Calculations on Tl-1212 TlBa2PrCu2O7 with r2SCAN meta-GGA yield a Neel temperature without 4f moments of 185 K, a mean field temperature without 4f moments of 337 K, a Curie Weiss temperature without 4f moments of -321 K, a magnon bandwidth of 439 meV, a fastest magnon speed of 130 km/s and a slowest magnon speed of 9.7 km/s.